crystal, symmetry, functional, result
SnZrBa2O6, I4/m, GGA-PBEsol, lowest zone-center optical phonon frequency (negative if imaginary) 34.54 1/cm; mean phonon thermal conductivity κph at a temperature of 300 K 5.668 W/mK; lattice thermal conductivity κ⊥ (normal to c) at 300 K 5.831 W/mK; mean κ_lat of the monoisotopic crystal at T = 300 K 5.717 W/mK
LaTiGe3, P63/mmc, r2SCAN meta-GGA, spectral position of the reflectivity minimum 660 nm; reflectance at the local minimum of the reflection spectrum 48 %